Computed values

Q: What does r²SCAN give for Ni2RuIrAl4 (R-3m)?
A: The ρ × λ (worst axis) is 11.7 ×10⁻¹⁶ Ω m² and the spin polarization of the current is 31 %.